{"formula": "Ba10CaLa", "sg": "I4/mmm", "case": "+2% biaxial strain in the (100) plane, other dimensions held", "xc": "MACE-MPA-0 (machine-learned potential)", "lowest optical phonon at the zone centre (negative if imaginary) [cm⁻¹]": 23.98}